formula & symmetry & functional & shear modulus (Hill average) [GPa] & Young's modulus (Hill average) [GPa] & elastic constant C11 [GPa] & elastic constant C12 [GPa] & elastic constant C13 [GPa] & elastic constant C33 [GPa] \\
\hline
tetragonal Fe$_3$B$_2$ & No. 127 & PET-OMat-S (machine-learned potential) & 115.2 & 294.1 & 356.2 & 141.4 & 175.6 & 285.1 \\
tetragonal MgAg$_2$SiS$_4$ & No. 121 & PET-MAD-S 1.6+D3(BJ) (machine-learned potential) & 14.66 & 40.80 & 74.18 & 56.96 & 54.20 & 85.29 \\